Computed values

r2SCAN+rVV10 with HSE06 band edges run on potassium silver arsenide K3Ag3As2 (R-3m), substitutional carbon on the arsenic site, growth conditions giving the lowest defect formation energy finished: formation energy with Fermi level in mid gap = 4.01 eV
r2SCAN with HSE06 band edges run on barium calcium fluoride Ba2CaF6 (Immm), interstitial hydrogen, growth conditions giving the lowest defect formation energy finished: formation energy with Fermi level in mid gap = 0.71 eV
r2SCAN+rVV10 with HSE06 band edges run on As2Te2Se (R-3m), Se vacancy, in the growth that favours it most (remark: further charges may be stable) finished: formation energy with Fermi level in mid gap = 0.96 eV
r2SCAN with HSE06 band edges run on barium magnesium molybdenum oxide Ba2MgMoO6 (Fm-3m), barium vacancy, growth conditions giving the lowest defect formation energy (remark: further charges may be stable) finished: formation energy with Fermi level in mid gap = 2.76 eV
r2SCAN with HSE06 band edges run on 8H-ZnS (P63mc), interstitial H, in the growth that favours it most finished: formation energy with Fermi level in mid gap = 2.10 eV
r2SCAN with HSE06 band edges run on Cu2HgSiS4 (Pmn21), Mg on Cu's site, in the growth that favours it most (remark: further charges may be stable) finished: formation energy with Fermi level in mid gap = 0.69 eV
r2SCAN with HSE06 band edges run on barium lanthanum zinc oxide BaLa2ZnO5 (I4/mcm), zinc vacancy, growth conditions giving the lowest defect formation energy (remark: further charges may be stable) finished: formation energy with Fermi level in mid gap = 0.16 eV
r2SCAN with HSE06 band edges run on CaGaO(BO3) (Ccc2), substitutional thulium on the calcium site, growth conditions giving the lowest defect formation energy finished: formation energy with Fermi level in mid gap = -0.24 eV
r2SCAN with HSE06 band edges run on alumotantite (aluminium tantalate), tantalum vacancy, growth conditions giving the lowest defect formation energy finished: formation energy with Fermi level in mid gap = 5.88 eV
r2SCAN with HSE06 band edges run on double perovskite strontium yttrium tantalate, substitutional praseodymium on the yttrium site, growth conditions giving the lowest defect formation energy (remark: further charges may be stable) finished: formation energy with Fermi level in mid gap = 0.19 eV
r2SCAN with HSE06 band edges run on orthorhombic lanthanum gallate (Pnma), substitutional zirconium on the lanthanum site, growth conditions giving the lowest defect formation energy finished: formation energy with Fermi level in mid gap = 1.01 eV
r2SCAN with HSE06 band edges run on Ruddlesden-Popper Sr2TiO4 (I4/mmm), F on O's site, site 4e at 0 0 0.16, in the growth that favours it most (remark: Its formation energy is below zero at every Fermi level, so either the crystal takes up this defect in bulk, or a competing phase that would limit it isn't listed) finished: formation energy with Fermi level in mid gap = -1.93 eV
r2SCAN with HSE06 band edges run on indium molybdenum oxide In2MoO6 (P42/mnm), antisite molybdenum on the indium sublattice, growth conditions giving the lowest defect formation energy (remark: further charges may be stable; Its formation energy is below zero at every Fermi level, so either the crystal takes up this defect in bulk, or a competing phase that would limit it isn't listed) finished: formation energy with Fermi level in mid gap = -4.25 eV
r2SCAN with HSE06 band edges run on mercury rhodium selenide HgRh2Se4 (Fd-3m), substitutional bromine on the selenium site, growth conditions giving the lowest defect formation energy (remark: further charges may be stable) finished: formation energy with Fermi level in mid gap = 0.63 eV
r2SCAN with HSE06 band edges run on Ba8Al10O5(BO3)12 (P-1), interstitial O, in the growth that favours it most finished: formation energy with Fermi level in mid gap = 1.85 eV
r2SCAN with HSE06 band edges run on neodymium sulfide Nd10S19 (P42/n), sulfur vacancy, Wyckoff site 8g, x = 0.08, y = 0.61, z = 0.75, growth conditions minimizing the defect's E_form (remark: further charges may be stable) finished: formation energy with Fermi level in mid gap = 0.74 eV
r2SCAN with HSE06 band edges run on Ba2BN2F (Pnma), antisite nitrogen on the fluorine sublattice, growth conditions giving the lowest defect formation energy finished: formation energy with Fermi level in mid gap = 2.50 eV
r2SCAN with HSE06 band edges run on Be2PN3 (Cmc21), substitutional lithium on the beryllium site, growth conditions giving the lowest defect formation energy (remark: further charges may be stable) finished: formation energy with Fermi level in mid gap = 0.71 eV
r2SCAN+rVV10 with HSE06 band edges run on ordered AlSb0.25As0.75 (P-43m), arsenic self-interstitial, growth conditions giving the lowest defect formation energy finished: formation energy with Fermi level in mid gap = 3.59 eV
r2SCAN+rVV10 with HSE06 band edges run on Ba2GeTe2Se2 (P21/m), substitutional nitrogen on the tellurium site, 2e position (0.61, 0.25, 0.91), grown under conditions most conducive to this defect finished: formation energy with Fermi level in mid gap = 3.50 eV
r2SCAN with HSE06 band edges run on aluminum titanium oxide Al4TiO8 (C2/m), substitutional chlorine on the oxygen site, 4i, frac. coords. 0.44 0 0.08, growth conditions minimizing the defect's E_form (remark: further charges may be stable) finished: formation energy with Fermi level in mid gap = -0.06 eV
r2SCAN with HSE06 band edges run on ordered Ga1.5Al0.5O3 (P-1), antisite gallium on the aluminum sublattice, growth conditions giving the lowest defect formation energy finished: formation energy with Fermi level in mid gap = 0.12 eV
r2SCAN with HSE06 band edges run on lutetium tungsten oxide Lu6WO12 (R-3), interstitial hydrogen, growth conditions giving the lowest defect formation energy finished: formation energy with Fermi level in mid gap = 0.50 eV
r2SCAN+rVV10 with HSE06 band edges run on magnesium cadmium zinc telluride MgCd2ZnTe4 (I-4), substitutional thulium on the cadmium site, 2c site at fractional coordinates (0, 0.5, 0.25), growth optimized for forming this defect (remark: further charges may be stable) finished: formation energy with Fermi level in mid gap = 0.97 eV